Calculated properties

r²SCAN+rVV10 predicts that hexagonal HgS in P63/m has a mean atoms-in-molecules (AIM) charge on Hg of 0.58 e and a mean atoms-in-molecules (AIM) charge on S of -0.58 e.
r²SCAN gives cubic Y3Ru4Ge13 in Pm-3n a mean atoms-in-molecules (AIM) charge on Y of 1.74 e, a mean atoms-in-molecules (AIM) charge on Ru of -0.81 e and a mean atoms-in-molecules (AIM) charge on Ge of -0.15 e.
r²SCAN+rVV10 predicts that KCuPaSe4 in P21/m has a mean atoms-in-molecules (AIM) charge on K of 0.82 e, a mean atoms-in-molecules (AIM) charge on Cu of 0.35 e, a mean atoms-in-molecules (AIM) charge on Pa of 2.12 e and a mean atoms-in-molecules (AIM) charge on Se of -0.82 e.
r²SCAN predicts that tetragonal Cu2Au2Sn in P4/mbm has a mean atoms-in-molecules (AIM) charge on Cu of 0.22 e, a mean atoms-in-molecules (AIM) charge on Au of -0.49 e and a mean atoms-in-molecules (AIM) charge on Sn of 0.54 e.